Calculated properties

Crystal	Symmetry	Theory	Remark	Result
RbLa2Cl6	C2/c	r²SCAN+rVV10	-	total magnetic moment 0.00 μB/formula unit
RbNbSe3	Cmc2_1, no. 36	r²SCAN+rVV10	-	total spin moment 0.00 μB per formula unit
orthorhombic NiGe	Pnma	DFT-PBEsol	-	magnetic moment 0.00 μB/formula unit
YbB6	Pm-3m, no. 221	LAK	-	magnetic moment 0.00 μB/formula unit
Co2Ni2SnGe	Pmc21	DFT-r2SCAN	another spin order may be lower	magnetic moment 2.86 μB per formula unit
YCo2Zn4	I4/mmm, no. 139	DFT-r2SCAN	-	magnetic moment per formula unit 0.00 μB
Ca3Fe2O5Cl2	I4/mmm, no. 139	DFT-r2SCAN	-	net moment 0.00 μB/formula unit
CaCuV2O7	P2/c, no. 13	r²SCAN+U	the magnetic order is undecided	magnetic moment per formula unit 0.00 μB